Computed values

With TM, we obtain for trigonal K$_{2}$CsI$_{3}$ (No. 164) an atomic volume of 46.9 Å³/atom.
With HSE06, we obtain for orthorhombic PbSr$_{3}$Te$_{4}$ (No. 47) a theoretical band gap of 2.18 eV.
Calculations on Cu3AsSeS3 (R3m) with HSE12 yield an atomic volume of 19.1 Å³/atom.
Calculations on tetragonal Sn$_{3}$RuSr (No. 107) with r2SCAN yield a reflectivity (450 nm) of 48 %, a reflectivity (550 nm) of 49 %, a reflectivity (633 nm) of 53 % and a reflectivity (650 nm) of 54 %.
With r2SCAN, we obtain for monoclinic Y$_{5}$CaSe$_{6}$ (No. 12) a main component V$_{zz}$ of the EFG tensor at Ca of -0.22 ×10²¹ V/m², an electric field gradient asymmetry η at the calcium nucleus of 0.09, a magnitude of the Ca quadrupole coupling constant of 0.216 MHz and a highest ν$_{NQR}$(Ca) of 0.046 MHz.
Calculations on tetragonal YbSi$_{2}$ (No. 141) with r2SCAN yield a density of states at the Fermi level with spin-orbit coupling of 0.48 per eV per atom.
With r2SCAN, we obtain for tetragonal Ga$_{5}$Hf$_{2}$ (No. 127) an interband ε$_{2}$ at 3 eV of 19 and an interband ε$_{2}$ at 5 eV of 8.9.
With LDA, we obtain for Mg2H2O3 (P-3m1) (-3% uniaxial strain along [11-20]) an atomic volume of 7.8 Å³/atom.
With optB86b-vdW, we obtain for CdI2-type MnI$_{2}$ an energy barrier for interlayer sliding of 1.23 meV Å⁻² and a sliding energy barrier (higher value if there are two interlayer gaps) of 1.23 meV Å⁻².
With r2SCAN, we obtain for monoclinic CsInH$_{2}$P$_{2}$O$_{8}$ (No. 14) an electron m* at 21° relative to the a axis of 0.50 m_0, an electron effective mass at 5° from [101] of 0.56 m_0 and an electron effective mass along b of 0.57 m_0.
Calculations on YAuGe (P63mc) with r2SCAN yield an Y-4d N(E$_{F}$) per eV per Y atom of 0.26, an Au-5d N(E$_{F}$) per eV per Au atom of 0.028, a Ge-4s N(E$_{F}$) per eV per Ge atom of 0.006 and a Ge-4p N(E$_{F}$) per eV per Ge atom of 0.050.
Calculations on tetragonal AgSrTe$_{2}$S$_{4}$ (No. 121) with r2SCAN yield a crystal density of 4.94 g/cm3.